Simulation summary

Within r2SCAN+rVV10, silicon monoselenide [Imma, No. 74] is found to have a band gap pressure coefficient of -54.7 meV/GPa, a calculated slope of E_g versus the natural logarithm of volume of 1.14 eV, a calculated logarithmic volume derivative of the minimum direct bandgap of 1.06 eV and a bulk modulus (K) of 20.8 GPa.
Within r2SCAN+rVV10, F-43m BP(100) on Pnma BiF3(010) is found to have a shortest nearest-neighbor distance across the interface of 1.38 Å and an interfacial dipole energy of 0.48 eV.
Zr2B3 [Cmcm] was studied in r²SCAN, where its resistivity × MFP, worst axis equals 23.9 ×10⁻¹⁶ Ω m².
Within r2SCAN+U, Co3O2F4 [P21/c, No. 14] (for T = 600 K) is found to have a median free path of the heat carriers of 7.3 nm, a κ-weighted median phonon speed of 3.1 km/s and a κ-weighted median phonon relaxation time of 2.2 ps.
Within HSE06 + SOC, holes in PtGeSeS2 [C2/m, No. 12] is found to have a peak τ-scaled power factor σS²/τ at 300 K of 3.8 ×10¹⁰ W/(m K² s), a peak τ-scaled power factor σS²/τ at 600 K of 9.0 ×10¹⁰ W/(m K² s) and a peak τ-scaled power factor σS²/τ at 900 K of 14 ×10¹⁰ W/(m K² s).
HfNiGa [P-62c] was studied in r²SCAN, where its Bader partial charge averaged over Hf sites equals 1.60 e, its Bader partial charge averaged over Ni sites equals -1.23 e and its Bader partial charge averaged over Ga sites equals -0.37 e.
Interstitial Lu in SrLu2O4 [Pnma] (in the growth that favours it most) was studied in r2SCAN with HSE06 band edges, where its ΔE_f(q = +3) with the Fermi energy at the VBM equals -5.37 eV, its ΔE_f(q = +1) with the Fermi energy at the VBM equals 3.44 eV and its ΔE_f(q = 0) with the Fermi energy at the VBM equals 7.98 eV.
Sr3Cu4Zn4 [C2/m, No. 12] was studied in r²SCAN, where its Bader partial charge averaged over Sr sites equals 1.36 e, its Bader partial charge averaged over Cu sites equals -0.60 e and its Bader partial charge averaged over Zn sites equals -0.42 e.